| Crystal | Space group | System | Theory | Remark | Surface energy γ [J/m2] |
|---|---|---|---|---|---|
| La2CuIn | Fm-3m | (111) surface | PBEsol | - | 0.8 |
| monoclinic Nb2 O9 V4 | Cc, No. 9 | (11-1) slab | r2SCAN | may be polar | 1.5 |
| triclinic Pd13 Si2 | P-1, No. 2 | (023) slab | r2SCAN | - | 1.4 |
| PdSiS3 | C2/m | (101) surface | r2SCAN+rVV10 | - | 0.2 |
| tetragonal La1 O1 Sb1 Zn1 | P4/nmm, No. 129 | (101) slab | r2SCAN+rVV10 | - | 0.9 |
| trigonal Ni7 O16 Sn1 | P-3m1, No. 164 | (0001) slab, without spin polarization | r2SCAN+U+rVV10 | - | 0.2 |
| orthorhombic Mn2 Pd5 Zn1 | Pbam, No. 55 | (031) slab | r2SCAN | - | 1.6 |
| Sc4SiTe3 | P2/c | (010) surface, ending in 2 Te over 2 Sc | r2SCAN | - | 0.6 |
| B6As | R-3m | (0001) surface | r2SCAN+rVV10 | may be polar | 3.1 |
| LiSc2O3 | Immm | (001) surface | r2SCAN | - | 1.1 |
| triclinic Br5 Na2 Sb1 | P-1, No. 2 | (01-1) slab | r2SCAN+rVV10 | - | 0.2 |
| AuGaS2 | R-3m | (11-20) surface, 5.4 Å film | SevenNet-0 (machine-learned potential) | doubtful: the cell's symmetry or starting geometry may have kept it from a lower structure | 0.3 |
| CsCl-type IrGa | - | (111) slab, outermost layer a half layer of Ga, subsurface Ir | r2SCAN | - | 1.6 |
| tetragonal Ag4 O5 Te1 | I-4m2, No. 119 | (101) slab | r2SCAN | - | 0.6 |
| monoclinic CaAl2O4 (calcium monoaluminate) | P21/m, No. 11 | (010) slab | r2SCAN+rVV10 | - | 1.3 |
| Lu2Fe3Ru | P63/mmc | (0001) surface | r2SCAN | - | 2.0 |
| Cs4Hg3ZnIn2Al2Te12 | C2/c | (11-1) surface | r2SCAN | perhaps lowered by a distortion | 0.2 |
| cubic Cs2 F6 K1 Ni1 | Fm-3m, No. 225 | (110) slab, slab thickness = 6.3 Å | CHGNet 0.3.0 (machine-learned potential) | - | 0.3 |
| triclinic Ga7 In1 O12 | P-1, No. 2 | (110) slab, outermost layer 3 O, subsurface InGa3O5 | r2SCAN | - | 0.6 |
| tetragonal Cd1 F4 Hg1 | P4/mmm, No. 123 | (101) slab | r2SCAN+rVV10 | - | 0.6 |
| monoclinic As1 Au1 Te1 | Cm, No. 8 | (010) slab, slab thickness = 4.0 Å | mBEEF | doubtful: it includes the strain energy of another functional's geometry | 0.2 |
| Ti5Al2 | C2/m | (112) surface | r2SCAN | - | 1.9 |
| EuRh2 | Fd-3m | (100) surface, ending in half a plane of Eu over 2 Rh | r2SCAN | - | 1.6 |
| W2MoB6 | Cmcm | (310) surface | r2SCAN | - | 3.2 |
| tetragonal B2 Ir5 Sc2 Si1 | P4/mbm, No. 127 | (110) slab, outermost layer a half layer of Si, subsurface ScIr2 | r2SCAN | - | 2.2 |
| tetragonal Hf3 Te2 | I4/mmm, No. 139 | (001) slab, outermost layer Te, subsurface Hf | r2SCAN+rVV10 | - | 0.2 |
| Ag2HgBr4 | I-42m | (101) surface, 5.4 Å film | PBEsol | - | 0.1 |
| hexagonal Ni3Sn | - | (0001) slab, slab thickness = 8.4 Å | PBEsol | - | 1.7 |
| orthorhombic ZrTiO4 (zirconium titanate) | Pca21, No. 29 | (100) slab | r2SCAN | - | 1.2 |
| orthorhombic LiNbO3 (lithium metaniobate) | Pnma, No. 62 | (021) slab | r2SCAN | - | 0.7 |
| orthorhombic B4 Nb1 V2 | Immm, No. 71 | (110) slab | r2SCAN | - | 3.0 |
| monoclinic N3 Sc1 W1 | P21/m, No. 11 | (001) slab, slab thickness = 7.5 Å | PET-MAD-S 1.6 (machine-learned potential) | - | 1.0 |